Simulation summary

BaSrZr2O6 [Pmn21] / DFT-PBE / unit cell volume 293.0 Å³ / number of formula units Z 2 / volume per atom 14.65 Å³
trigonal Ba2Cl6Mg [P-3m1, no. 164] / PET-MAD-S 1.6 (machine-learned potential) / unit cell volume (9 atoms) 260.8 Å³
monoclinic Al5NiRu4 [C2/m, no. 12] / DFT-PBEsol / unit cell volume (20 atoms) 258.0 Å³
trigonal Co2PtSi6 [P-3m1, no. 164] / MACE-MPA-0 (machine-learned potential) / volume of the unit cell 126.5 Å³ / number of formula units Z 1 / volume per atom 14.06 Å³
monoclinic Ge2I6Sr [C2/m, no. 12] / r²SCAN+rVV10 / volume of the conventional unit cell (Z = 2) 703.4 Å³ / volume per atom 39.08 Å³
tetragonal Cl4CsMn [P4/mmm, no. 123] / r²SCAN+U / conventional cell volume (Z = 1) 182.0 Å³
monoclinic Ge2O8SnZn2 [C2/m, no. 12] / MACE-MPA-0+D3(BJ) (machine-learned potential) / cell volume 293.7 Å³ / number of atoms in the cell 26
orthorhombic BeGe2MgN4 [Ama2, no. 40] / DFT-PBEsol / unit cell volume (Z = 4) 336.7 Å³ / volume per atom 10.52 Å³